Calculated properties

TaVPdAu in P4mm | r2SCAN | largest spin moment within a sphere 1.56 μB
CsTi6Ge2Si4Te6 in Fmmm | r2SCAN | bulk modulus 35 GPa